DFT results

crystal, symmetry, theory, result, experiment
tetragonal Ti-Fe-Co compound Ti4FeCo3, P4/mmm, r2SCAN, modulus of rigidity (G) 90.1 GPa; Young's modulus 226 GPa; negative ratio of transverse to axial strain 0.25; D_calc 6.62 g/cm3; inverse volume compressibility 154 GPa; universal anisotropy factor A_U 0.01, -
trigonal BiSbTeO6, P-31c, r2SCAN, modulus of rigidity (G) 37.3 GPa; Young's modulus 102 GPa; negative ratio of transverse to axial strain 0.37; D_calc 7.09 g/cm3; inverse volume compressibility 121 GPa; universal anisotropy factor A_U 1.2, -
rhombohedral silver cobalt iridium oxide Ag4Co3IrO8, R-3m, r2SCAN+U, modulus of rigidity (G) 51 GPa; Young's modulus 141 GPa, -
monoclinic KLaSiS4, P2_1, r2SCAN+rVV10, modulus of rigidity (G) 14.4 GPa; Young's modulus 36.3 GPa; negative ratio of transverse to axial strain 0.26; D_calc 3.12 g/cm3; inverse volume compressibility 24.4 GPa; universal anisotropy factor A_U 0.67, "KLaSiS4 (monoclinic): density 3.127 g/cm³ (single crystal, from X-ray cell)"
tetragonal Fe-Rh-Ga compound FeRh5Ga2, I4/mmm, r2SCAN, modulus of rigidity (G) 96.9 GPa; Young's modulus 254 GPa; negative ratio of transverse to axial strain 0.31; D_calc 10.8 g/cm3; inverse volume compressibility 225 GPa; universal anisotropy factor A_U 0.90, -
tetragonal Sr-Mg-Zn compound SrMg2Zn2, I4/mmm, r2SCAN, modulus of rigidity (G) 18.5 GPa; Young's modulus 48.1 GPa; negative ratio of transverse to axial strain 0.30; D_calc 3.70 g/cm3; inverse volume compressibility 40.0 GPa; universal anisotropy factor A_U 3.1, -
tetragonal strontium gold silicide SrAu2Si2, I4/mmm, r2SCAN, modulus of rigidity (G) 44.9 GPa; Young's modulus 116 GPa; negative ratio of transverse to axial strain 0.30; D_calc 9.00 g/cm3; inverse volume compressibility 94.8 GPa; universal anisotropy factor A_U 0.47, -
monoclinic chromium iodide CrI2, C2/m, r2SCAN+U+rVV10, modulus of rigidity (G) 10.0 GPa; Young's modulus 25.3 GPa; negative ratio of transverse to axial strain 0.26; D_calc 5.02 g/cm3; inverse volume compressibility 15.4 GPa; universal anisotropy factor A_U 1.9, density 5.196 g/cm³ (monoclinic)
tetragonal Cr2B, -, r2SCAN, modulus of rigidity (G) 205 GPa; Young's modulus 506 GPa, -
orthorhombic manganese iron indium oxide MnFe3In4O12, Pmmn, r2SCAN+U+rVV10, modulus of rigidity (G) 74 GPa; Young's modulus 198 GPa, -
tetragonal Y-Rh-Ag compound Y5RhAg4, P4/mmm, r2SCAN, modulus of rigidity (G) 28.9 GPa; Young's modulus 77.3 GPa; negative ratio of transverse to axial strain 0.34; D_calc 7.07 g/cm3; inverse volume compressibility 79.0 GPa; universal anisotropy factor A_U 0.02, -
triclinic BeSi3B21As3, P1, r2SCAN+rVV10, modulus of rigidity (G) 156 GPa; Young's modulus 358 GPa, -